Calculated properties

Within DFT (r2SCAN), SnAg₂SiS₄ in Pmn2₁ is found to have a shortest Si–S bond length of 2.11 angstrom, a shortest Ag–S bond length of 2.55 angstrom and a shortest Sn–S bond length of 2.62 angstrom.

NaCl-type KI (on the r2SCAN+rVV10 structure) was studied in DFT-PBEsol (remark: on the structure from r²SCAN+rVV10), where its ε_∞ equals 2.95. Experimentally, KI (Fm-3m) has an electronic permittivity of 2.68 (298 K).

Within hybrid DFT (HSE06), CsCl₂N₂O₆ in P1̄ is found to have a theoretical spin-resolved band gap (one channel) of 4.84 eV.

Within r²SCAN+SOC, C₁₆H₁₂N₂O₈Zn in Fdd2 is found to have a r2SCAN-calculated gap including spin-orbit effects of 3.00 eV.

Within r²SCAN+rVV10, Ce2BiN in P4/nmm is found to have a theoretical VBM–CBM gap of 0.00 eV.

Within r²SCAN+U, the (11-22) surface of CrMoO3 in P-3 is found to have a γ_surf of 1.92 J/m^2.

TaK₂CsTe₄ in I4̄2m was studied in r²SCAN+rVV10, where its atomic volume equals 40.8 Å3/atom.

Cd₃O₂ in Cc was studied in r²SCAN shifted to the HSE06 gap, where its refractive index n along [010] at λ = 589 nm equals 3.24, its index of refraction at 39° to the a-axis for a wavelength of 589 nm equals 3.44 and its refractive index at 589 nm at 20° to the c axis equals 4.04.